Calculated properties

AmCsCuS3 (space group Cmcm, no. 63); r2SCAN+rVV10; electrons per atom (filled shells, Cs 5p) 6.0; band centre from the Fermi level (filled shells, Cs 5p) -8.25 eV; electrons per atom (filled shells, Cu 3d) 9.6; band centre from the Fermi level (filled shells, Cu 3d) -2.40 eV; electrons per atom (filled shells, Am 6d) 2.3; electrons per atom (filled shells, Am 5f) 6.3
CrMn2O6 (space group P-31m, no. 162); r2SCAN+U; electrons per atom (filled shells, Mn 3d) 4.8; band centre from the Fermi level (filled shells, Mn 3d) -4.55 eV; electrons per atom (filled shells, Cr 3d) 3.9; band centre from the Fermi level (filled shells, Cr 3d) -3.07 eV; electrons per atom (filled shells, O 2p) 4.9; band centre from the Fermi level (filled shells, O 2p) -3.67 eV
Si4Ti3U2 (space group P21/c, no. 14); r2SCAN meta-GGA; electrons per atom (filled shells, U 6d) 3.2; band centre from the Fermi level (filled shells, U 6d) -2.83 eV; electrons per atom (filled shells, U 5f) 2.9; band centre from the Fermi level (filled shells, U 5f) -0.69 eV; electrons per atom (filled shells, Ti 3d) 2.9; band centre from the Fermi level (filled shells, Ti 3d) -1.51 eV
Cs3F7Pb2 (space group I4/mmm, no. 139); r2SCAN meta-GGA; electrons per atom (filled shells, F 2p) 5.7; band centre from the valence band top (filled shells, F 2p) -3.62 eV
Cs2Cu2O6Pu (space group C2/m, no. 12); r2SCAN+U; electrons per atom (filled shells, Pu 5f) 4.8; band centre from the Fermi level (filled shells, Pu 5f) -2.40 eV; electrons per atom (filled shells, O 2p) 4.8; band centre from the Fermi level (filled shells, O 2p) -3.18 eV
CdCl6Ir (space group C2, no. 5); r2SCAN+rVV10; electrons per atom (filled shells, Cd 4d) 10; band centre from the Fermi level (filled shells, Cd 4d) -7.40 eV; electrons per atom (filled shells, Ir 5d) 7.1; band centre from the Fermi level (filled shells, Ir 5d) -3.01 eV; electrons per atom (filled shells, Cl 3p) 5.4; band centre from the Fermi level (filled shells, Cl 3p) -2.70 eV
Cl2CsF6Re (space group P21/c, no. 14); r2SCAN meta-GGA; electrons per atom (filled shells, Cs 5p) 6.0; band centre from the valence band top (filled shells, Cs 5p) -7.52 eV; electrons per atom (filled shells, Re 5d) 4.0; band centre from the valence band top (filled shells, Re 5d) -4.99 eV; electrons per atom (filled shells, Cl 3p) 4.8; band centre from the valence band top (filled shells, Cl 3p) -4.05 eV
K3O8ReTe (space group R3m, no. 160); r2SCAN meta-GGA; electrons per atom (filled shells, Te 5p) 1.4; band centre from the valence band top (filled shells, Te 5p) -3.54 eV; electrons per atom (filled shells, O 2p) 4.9; band centre from the valence band top (filled shells, O 2p) -2.07 eV
C12H8N2O4S2 (space group C2/c, no. 15); r2SCAN+rVV10; electrons per atom (filled shells, N 2p) 1.9; band centre from the valence band top (filled shells, N 2p) -7.80 eV; electrons per atom (filled shells, S 3p) 3.8; band centre from the valence band top (filled shells, S 3p) -2.80 eV
Al4CuPt3Sr2 (space group P-4m2, no. 115); r2SCAN meta-GGA; electrons per atom (filled shells, Pt 5d) 9.2; band centre from the Fermi level (filled shells, Pt 5d) -3.77 eV; electrons per atom (filled shells, Cu 3d) 9.8; band centre from the Fermi level (filled shells, Cu 3d) -3.37 eV; electrons per atom (filled shells, Al 3p) 2.3; band centre from the Fermi level (filled shells, Al 3p) -3.15 eV
Te2VZr6 (space group P-62m, no. 189); r2SCAN meta-GGA; electrons per atom (filled shells, Zr 4d) 3.2; band centre from the Fermi level (filled shells, Zr 4d) -1.76 eV; electrons per atom (filled shells, V 3d) 3.9; band centre from the Fermi level (filled shells, V 3d) -1.55 eV; electrons per atom (filled shells, Te 5s) 1.6; band centre from the Fermi level (filled shells, Te 5s) -13.17 eV
I6InLaNa2 (space group R3, no. 146); r2SCAN+rVV10; electrons per atom (filled shells, I 5p) 5.4; band centre from the valence band top (filled shells, I 5p) -1.92 eV
AgAl4InTe8 (space group C2, no. 5); r2SCAN+rVV10; electrons per atom (filled shells, Te 5s) 1.7; band centre from the valence band top (filled shells, Te 5s) -11.07 eV; electrons per atom (filled shells, Te 5p) 4.4; band centre from the valence band top (filled shells, Te 5p) -2.51 eV
MgGaAlO4 (space group Imma); r2SCAN meta-GGA; electrons per atom (filled shells, O 2p) 5.2; band centre from the valence band top (filled shells, O 2p) -2.28 eV
ordered BiOI0.5Cl0.5 (space group P4mm, no. 99); r2SCAN+rVV10; electrons per atom (filled shells, I 5p) 5.3; band centre from the valence band top (filled shells, I 5p) -1.33 eV; electrons per atom (filled shells, Cl 3p) 5.5; band centre from the valence band top (filled shells, Cl 3p) -2.32 eV
C14H14N4O3S (space group P21); r2SCAN+rVV10; electrons per atom (filled shells, C 2p) 2.6; band centre from the valence band top (filled shells, C 2p) -5.28 eV; electrons per atom (filled shells, H 1s) 0.6; band centre from the valence band top (filled shells, H 1s) -6.56 eV; electrons per atom (filled shells, O 2p) 4.7; band centre from the valence band top (filled shells, O 2p) -3.17 eV